Compound, Space group, Case, Functional, Remark, Result
tetragonal YZr₂Pd₉, "P4/mmm, No. 123", -, r2SCAN, -, volume 16.3 Å³ per atom
Ti4NiGe3, I4/mcm, -, r2SCAN, -, volume 15.0 Å³ per atom
Sr4Pt2Au, R-3m, -, r2SCAN, -, absorption of a small sphere in water (400 to 700 nm) 25 μm²/μm³; absorption of a small sphere in water (700 to 1350 nm) 9.4 μm²/μm³
HfCu8In3, Cm, "Sn substituting for In (next to 12 Cu, 3 Hf and 1 In), 1 in 9", PBEsol, -, substitution energy 0.23 eV
La0.5Y0.5InO3/SrZrO3 on SrZrO3(001), -, -, a dielectric-dependent hybrid + SOC, this method failed a lab check: barrier for electrons, electron barrier from the first layer into the second 0.589 eV
Ca3PdZn, P21/m, -, r2SCAN, -, formation energy -0.40 eV per atom
Mo2Te3Se, P63/mmc, (0001) surface, r2SCAN+rVV10, -, surface energy 0.19 J/m²
AlF3, Cmcm, "Ge on Al's site, site 8d at 0.25 0.25 0", r2SCAN with HSE06 band edges, -, transition level above valence band (+1/0) 6.49 eV; transition level below conduction band (+1/0) 3.77 eV; transition level above valence band (0/-1) 6.50 eV; transition level below conduction band (0/-1) 3.76 eV
"a-Mo-W (49 at.% W, balance Mo)", -, -, r2SCAN, a learned potential made the glass; some cells are partly ordered, Kubo-Greenwood resistivity at 300 K 115 μΩ cm
tetragonal AgIn₂PSe₂, "I4̄m2, No. 119", "+1% (001) biaxial strain, out-of-plane dimension fixed", HSE06, -, lowest optical phonon at the zone centre (negative if imaginary) 37.41 cm⁻¹
monoclinic BeMg₃Te₄, "Cm, No. 8", -, SevenNet-l3i5 (machine-learned potential), -, formation energy -0.72 eV per atom
monoclinic TlRuOCl₄, "C2/m, No. 12", -, r2SCAN+rVV10, -, largest spin moment within a sphere 0.71 μB
monoclinic Cd₃SnS₂F₆, "C2/m, No. 12", -, r2SCAN, -, mean electron effective mass 0.34 electron masses
RbCl(100) [Fm3̄m] with a TaB₂(101̄1) [P6/mmm] overlayer, -, -, r2SCAN+rVV10, -, shortest distance across 2.76 Å; interface dipole 1.41 eV
rhombohedral RbK₄AuSb₂, "R3̄m, No. 166", -, r2SCAN, -, calculated smallest direct gap 1.536 eV
"a-Co-P-B (25 at.% P and 13 at.% B, balance Co)", -, -, r2SCAN, a learned potential made the glass, density 7.32 g/cm³
A-site-ordered perovskite YCu₃Mn₄O₁₂, -, -, r2SCAN+U, -, interband ε2 (0.5 eV) 4.8; interband ε2 (0.75 eV) 1.9; interband ε2 (1 eV) 2.0; interband ε2 (1.25 eV) 2.7; interband ε2 (1.5 eV) 3.0; interband ε2 (2 eV) 4.3
trigonal AgBiTeO₆, "P3̄1c, No. 163", -, r2SCAN, -, colour CIELAB (L*) 41; colour CIELAB (a*) -4; colour CIELAB (b*) -7; colour CIELAB (C*) 8
orthorhombic W₂IrNi, "Pmm2, No. 25", -, r2SCAN+rVV10, -, formation energy -0.10 eV per atom
tetragonal double perovskite Sr₂ZnWO₆, -, conduction electrons, HSE06 + SOC, -, highest power factor over relaxation time (300 K) 18 ×10¹⁰ W/(m K² s); highest power factor over relaxation time (600 K) 31 ×10¹⁰ W/(m K² s); highest power factor over relaxation time (900 K) 32 ×10¹⁰ W/(m K² s)
tetragonal LaMnGa₆, "P4/mmm, No. 123", -, r2SCAN, -, colour CIELAB (L*) 81; colour CIELAB (a*) 2; colour CIELAB (b*) 0.00; colour CIELAB (C*) 2
rhombohedral Fe₂(SO₄)₃, -, -, r2SCAN+U, without LO-TO splitting, highest zone-center phonon frequency 1254 cm⁻¹
La2Pd3AuSi4, P-4m2, -, r2SCAN, -, "electrons per atom (filled shells, Au 5d) 9.5; band centre from the Fermi level (filled shells, Au 5d) -5.43 eV; electrons per atom (filled shells, Si 3p) 2.9; band centre from the Fermi level (filled shells, Si 3p) -3.31 eV"
SiO₂(101̄0) [P3₂21] covered by IrSi(011) [Pnma], -, -, r2SCAN+rVV10 with HSE06 band edges, this method failed a lab check: a barrier's change between two metals on one substrate, electron barrier 4.17 eV; hole barrier 3.70 eV
2H-WSe₂, -, v(W)-P(Se) complex, HSE06, P_Se–v_W(+1) can rearrange into a lower defect; P_Se–v_W can rearrange into a lower defect, binding energy (positive if they attract) (Fermi level at the valence band's top) 0.86 eV
monoclinic Ag₄TeSe, "C2/c, No. 15", -, r2SCAN, -, interband ε2 (0.5 eV) 6.8; interband ε2 (0.75 eV) 5.3; interband ε2 (1 eV) 6.5; interband ε2 (1.25 eV) 7.2; interband ε2 (1.5 eV) 7.6; interband ε2 (2 eV) 9.5
monoclinic NiSnSbO₆, "C2/c, No. 15", -, r2SCAN+U shifted to the HSE06 gap, -, refractive index at long wavelengths 2.49; electronic permittivity 6.18; refractive index at 589 nm 2.70; birefringence at long wavelengths 1.087; birefringence at 589 nm 2.349; onset of direct absorption at 1 per μm 1.69 eV
CuMoO₄-III, -, "(010) surface, 14.5 Å thick", r2SCAN, not the ground state; doubtful: two programs disagree under PBEsol, largest spin moment on one atom 0.698 μB
orthorhombic Pd₃In₂Sb, "Cmcm, No. 63", -, r2SCAN, -, reflectance (450 nm) 56 %; reflectance (550 nm) 59 %; reflectance (633 nm) 62 %; reflectance (650 nm) 62 %
cubic MgZn₃Se₄, "P4̄3m, No. 215", -, r2SCAN, -, band gap's slope at 300 K -0.50 meV/K; band gap's zero point shift -97 meV; band gap's shift at 300 K -201 meV; band gap's change from 0 to 300 K -104 meV; mean electronic permittivity 5.80
triclinic Rb₄B₉S₉, "P1̄, No. 2", -, HSE06, -, calculated least direct gap 4.10 eV; calculated band gap with spin-orbit coupling 4.06 eV
amorphous Ge26Si7Te67, -, -, r2SCAN+rVV10, a learned potential made the glass; this method failed its lab check; its conductivities tend to be low, Allen-Feldman thermal conductivity at 300 K 0.129 W/(m K); thermal diffusivity at 300 K 0.111 mm²/s